Simulation summary

According to MACE-MPA-0 (machine-learned potential), Rh substituting for Sb in Cu3SbSe4 [I-42m] (1 in 4) has a ΔE_sub of 0.55 eV. According to r2SCAN+rVV10, Au substituting for Pd in PdSn5 [Fmmm] (1 in 4) has a ΔE_sub of 0.78 eV. At the DFT (PBEsol) level, tin at the vanadium position (Sn_V) in tetragonal VNi2AgS4 [P-42m, no. 111] (site fraction 1/4) shows a ΔE_sub of 4.52 eV. At the PET-MAD-S 1.6+D3(BJ) (machine-learned potential) level, Ga substituting for In (site 1 of 6) in In6AlP6As [R3m] (1 in 18) shows a ΔE_sub of -0.20 eV. According to rVV10, sulfur at the tellurium position (S_Te) in hexagonal gallium telluride [P6_3/mmc, no. 194] (site fraction 1/16) has a ΔE_sub of -0.54 eV. According to DFT (PBEsol), As substituting for Si (next to 1 Mo, 5 Si and 4 W) in HfW2MoSi8 [Fmmm] (1 in 16) has a ΔE_sub of 0.66 eV. At the hybrid DFT (HSE06) level, carbon at the boron position (C_B) in hexagonal Co3FeYB [P6/mmm, no. 191] (site fraction 1/6) (remark: doubtful: it includes the strain energy of another functional's geometry) shows a ΔE_sub of 0.93 eV. According to MS-PBEl, lead at the tin position (Pb_Sn) (site 2 of 2) in tetragonal Sn3Pd12Ca [P4/mmm, no. 123] (site fraction 1/6) (remark: doubtful: it includes the strain energy of another functional's geometry) has a ΔE_sub of 1.09 eV. At the DFT (PBEsol) level, Sn substituting for Ge (site 3 of 7) in Ge7S3SeTe3 [P1] (1 in 14) shows a ΔE_sub of -0.03 eV. At the DFT (PBEsol) level, bismuth at the niobium position (Bi_Nb) in monoclinic NbLaBa2O6 [C2/m, no. 12] (site fraction 1/4) shows a ΔE_sub of 6.54 eV. At the hybrid DFT (HSE06) level, Na substituting for Zr in HfZrAg [I4mm] (1 in 9) shows a ΔE_sub of 2.44 eV. At the optB88-vdW level, selenium at the tellurium position (Se_Te) in trigonal NiHf6Te2 [P31m, no. 157] (site fraction 1/6) (remark: doubtful: it includes the strain energy of another functional's geometry) shows a ΔE_sub of -0.69 eV.